First-principles data

| compound | functional | result |
|---|---|---|
| Al0.4375Ga0.5625As0.75P0.25/In0.4375Al0.5625P on GaAs(001) | HSE06 + spin-orbit coupling | barrier height for holes going from Al₀.₄₃₇₅Ga₀.₅₆₂₅As₀.₇₅P₀.₂₅ to In₀.₄₃₇₅Al₀.₅₆₂₅P 0.479 eV; calculated Eg(Al₀.₄₃₇₅Ga₀.₅₆₂₅As₀.₇₅P₀.₂₅) 1.894 eV; calculated Eg(In₀.₄₃₇₅Al₀.₅₆₂₅P) 2.177 eV |
| AgTaO3/AgNbO3 on AgNbO3(001) | a dielectric-dependent hybrid + spin-orbit coupling | barrier height for holes going from AgTaO₃ to AgNbO₃ -0.239 eV; calculated Eg(AgTaO₃) 3.325 eV; calculated Eg(AgNbO₃) 2.263 eV |
| MgS₀.₈₁₂₅Se₀.₀₆₂₅Te₀.₁₂₅/AlₓGa₁₋ₓAs (x = 0.25) heterostructure on GaAs(110) | HSE06 + spin-orbit coupling | barrier height for holes going from MgS₀.₈₁₂₅Se₀.₀₆₂₅Te₀.₁₂₅ to Al₀.₂₅Ga₀.₇₅As -1.542 eV; calculated Eg(MgS₀.₈₁₂₅Se₀.₀₆₂₅Te₀.₁₂₅) 3.414 eV; calculated Eg(Al₀.₂₅Ga₀.₇₅As) 1.624 eV |
| PbZr0.5Ti0.5O3/K0.5Ag0.5NbO3 on PbSnO3(001) | a dielectric-dependent hybrid + spin-orbit coupling | barrier height for holes going from PbZr₀.₅Ti₀.₅O₃ to K₀.₅Ag₀.₅NbO₃ 0.487 eV; calculated Eg(PbZr₀.₅Ti₀.₅O₃) 3.163 eV; calculated Eg(K₀.₅Ag₀.₅NbO₃) 2.658 eV |